DFT results

CoMn2Fe6 [R-3] was studied in PET-OMat-S (machine-learned potential), where its cell volume V (hexagonal axes, 27 atoms) equals 305.1 Å³.
Mo2GeSi3 [Amm2] was studied in DFT-HSE06, where its cell volume V equals 163.6 Å³ and its number of formula units Z equals 2.
GaY3N2 [P63/mmc] was studied in DFT (LDA), where its cell volume V equals 206.0 Å³ and its number of atoms in the cell equals 12.
Y2MgSiO6 [I4/m] was studied in DFT-HSE06, where its cell volume V (20 atoms) equals 202.1 Å³.
BaSrPt2Ga2Sn4 [Amm2] was studied in DFT-r2SCAN, where its cell volume V equals 494.3 Å³, its number of atoms in the cell equals 20 and its volume per atom equals 24.71 Å³.
Within DFT-r2SCAN, MgLaON [Pmc21] is found to have a cell volume V (8 atoms) of 131.1 Å³.
Within PET-MAD-S 1.6+D3(BJ) (machine-learned potential), AlSnNaF6 [P1] (remark: doubtful: it relaxed to a cell whose proportions differ from the given one's by over 8%) is found to have a cell volume V of 116.2 Å³ and a number of formula units Z of 1.
AlIn2Sb3 [I-4m2] was studied in DFT-PBEsol, where its cell volume V (Z = 2) equals 391.0 Å³ and its volume per atom equals 32.58 Å³.
Within r²SCAN+rVV10, K3O2I [P4/mmm] is found to have a cell volume V of 160.4 Å³ and a number of formula units Z of 1.
Within r²SCAN+rVV10, K2P2S6 [Immm] is found to have a cell volume V (20 atoms) of 503.4 Å³.
Within r²SCAN+rVV10, Ca2AsBr [C2/c] is found to have a cell volume V of 876.8 Å³ and a number of formula units Z of 8.
Within DFT-PBEsol, In2Ga2PAs3 [P3m1] is found to have a cell volume V of 197.7 Å³ and a number of formula units Z of 1.
Within DFT-r2SCAN, SnFe8 [I4/mmm] is found to have a cell volume V (18 atoms) of 232.7 Å³ and a volume per atom of 12.93 Å³.
BiHgSrNa [F-43m] was studied in DFT-PBEsol, where its cell volume V (Z = 4) equals 472.5 Å³.
Within DFT-HSE06, NiCo2Fe6Si3 [Imm2] is found to have a cell volume V of 268.6 Å³, a number of formula units Z of 2 and a volume per atom of 11.19 Å³.
TiUPa [C2/m] was studied in DFT-r2SCAN, where its cell volume V (12 atoms) equals 241.0 Å³ and its volume per atom equals 20.08 Å³.
Within DFT-PBEsol, MgHg2S3 [Cc] is found to have a cell volume V of 586.3 Å³ and a number of formula units Z of 4.
Within DFT-r2SCAN, marcasite-type RuN2 is found to have a cell volume V (6 atoms) of 53.88 Å³.
Cd3S2Se [P3m1] was studied in MACE-MPA-0 (machine-learned potential), where its cell volume V (12 atoms) equals 330.8 Å³ and its volume per atom equals 27.56 Å³.
Within TPSS, RuLiN [P63mc] is found to have a cell volume V (Z = 2) of 76.18 Å³.
Ni2Fe3 [R-3m] was studied in WC, where its cell volume V (hexagonal axes) equals 167.1 Å³, its number of formula units Z equals 3 and its volume per atom equals 11.14 Å³.
Within MACE-MPA-0 (machine-learned potential), TiSiO4 [F-43m] is found to have a cell volume V (Z = 4) of 501.0 Å³ and a volume per atom of 20.87 Å³.
V2MnO5 [Cmcm] was studied in r²SCAN+rVV10, where its cell volume V (Z = 4) equals 411.8 Å³.
HgRb2Cs2Sb2 [R-3m] was studied in DFT-r2SCAN, where its cell volume V (hexagonal axes) equals 1112 Å³ and its number of atoms in the cell equals 21.
Sn2Sc8Se3S3 [C2/m] was studied in HISS, where its cell volume V (32 atoms) equals 653.7 Å³.
Sr3B2O6 [C2/m] was studied in DFT-r2SCAN, where its cell volume V (Z = 2) equals 293.5 Å³.
Within PET-OMAD-S (machine-learned potential), Pb2CaS3 [I4/mmm] is found to have a cell volume V of 297.5 Å³, a number of formula units Z of 2 and a volume per atom of 24.79 Å³.
Within PET-OMAD-S (machine-learned potential), Zn6InZr2 [P6/mmm] is found to have a cell volume V of 151.3 Å³, a number of formula units Z of 1 and a volume per atom of 16.81 Å³.
Within DFT-r2SCAN, BeGaB3O7 [P63mc] is found to have a cell volume V of 195.4 Å³ and a number of atoms in the cell of 24.
Y2PN [P4/mmm] was studied in DFT-r2SCAN, where its cell volume V (Z = 1) equals 76.10 Å³.
Within r²SCAN+rVV10, RuMg2Cl6 [R-3] is found to have a cell volume V (hexagonal axes) of 568.4 Å³, a number of atoms in the cell of 27 and a volume per atom of 21.05 Å³.
Nb2Se5 [I4/mmm] was studied in SevenNet-0 (machine-learned potential), where its cell volume V (Z = 2) equals 572.5 Å³ and its volume per atom equals 40.89 Å³.